| Formula | Symmetry | Method | Result |
|---|---|---|---|
| TlBr2 | Pnna | r2SCAN + spin-orbit coupling | undoped conductivity over relaxation time (900 K) 0.00017 ×10¹⁸ per Ω m s |
| BiZnBa2As | P21/m | HSE06 + spin-orbit coupling | undoped conductivity over relaxation time (best conducting, 300 K) 6.7e-05 ×10¹⁸ per Ω m s; undoped conductivity over relaxation time (best conducting, 600 K) 0.054 ×10¹⁸ per Ω m s; undoped conductivity over relaxation time (best conducting, 900 K) 0.63 ×10¹⁸ per Ω m s; undoped conductivity over relaxation time (second, 300 K) 1.7e-05 ×10¹⁸ per Ω m s; undoped conductivity over relaxation time (second, 600 K) 0.013 ×10¹⁸ per Ω m s; undoped conductivity over relaxation time (second, 900 K) 0.15 ×10¹⁸ per Ω m s |